Simulation summary

According to r²SCAN+U, UMoO₄ (Cmmm, No. 65) has a ⟨q_Bader⟩(U) of 2.85 e, a ⟨q_Bader⟩(Mo) of 2.04 e and a ⟨q_Bader⟩(O) of -1.22 e.

According to r²SCAN+rVV10, BaLaAgS₃ (Cmcm, No. 63) has a calculated minimum direct band gap of 2.43 eV.

At the DFT-r2SCAN level, Ac6OsO12 (R-3) shows a phonon free energy at 50 K of 49 meV per atom, a phonon free energy at 100 K of 46 meV per atom, a phonon free energy at 200 K of 32 meV per atom, a phonon free energy at 298 K of 9 meV per atom, a phonon free energy at 600 K of -101 meV per atom and a phonon free energy at 1000 K of -304 meV per atom.

According to PBEsol+DMFT at 600 K with a fixed double counting, KNa₂Sc₂TiSe₆ (P31m, No. 157) has a relative DMFT spectral weight of the magnetic ions at the poorer gap edge (taken as 0 for no gap or a gap set by a wide band) of 0.00 %.